Calculated properties

RhNi3(0001) slab (P63/mmc), 6.1 Å thick by PBEsol+DMFT -> γ 57.80 mJ/(mol K²)
MoNi3Zn2 (P4/mmm) by PBEsol+DMFT -> γ 9.204 mJ/(mol K²)
Fe2Si (P-62m) by PBEsol+DMFT -> γ 54.39 mJ/(mol K²)
ZrAlFe3Co (R3m) by PBEsol+DMFT (remark: not the ground state) -> γ 45.984 mJ/(mol K²)
Zr2IrNi (Amm2) by PBEsol+DMFT -> γ 7.764 mJ/(mol K²)
MoWCr4 (F-43m), periodic 1/1 multilayer by PBEsol+DMFT -> γ 28.050 mJ/(mol K²)
VTaCoSi2 (I-4m2) by PBEsol+DMFT -> γ 37.150 mJ/(mol K²)
Y2TiIrSi2 (P-4m2), lattice fixed to that of Y2TiCoSi2 by PBEsol+DMFT -> γ 21.174 mJ/(mol K²)